DFT results

Compound; Symmetry; Functional; Result
ordered Ge₀.₁₂₅Si₀.₈₇₅; R3m; PET-OMat-S (machine-learned potential); volume of the conventional unit cell (hexagonal axes, 24 atoms) 498.4 Å³
AuAgInSn₃; Pmm2; PBEsol; "volume of the conventional unit cell (6 atoms) 146.5 Å³; volume per atom 24.42 Å³"
AgAu₃Sb; C2/c; vdW-DF-cx; volume of the conventional unit cell (20 atoms) 371.3 Å³
Li₂BeCo₂F₈; I2₁2₁2₁; r2SCAN+U; "volume of the conventional unit cell 591.2 Å³; number of atoms in the cell 52"
Ba₂Sr₂InGa₃Al₄; I4mm; r2SCAN; volume of the conventional unit cell (24 atoms) 658.4 Å³
Cu₃Al₃Se₄S₂; Cm; PBEsol; "volume of the conventional unit cell 488.3 Å³; number of atoms in the cell 24"
Pt₂PdB; Imma; PET-MAD-S 1.6 (machine-learned potential); "volume of the conventional unit cell 216.5 Å³; number of atoms in the cell 16"
Sr₂RuO₃Br; Pmc2₁; r2SCAN+rVV10; "volume of the conventional unit cell (14 atoms) 232.4 Å³; volume per atom 16.60 Å³"